DFT results

[r2SCAN] Ta3MoRu10Co2 [I4/mmm]: cell volume V = 448.3 Å³, number of formula units Z = 2
[HSE06] CuLaBaS2Se [Cmcm]: cell volume V (Z = 4) = 643.5 Å³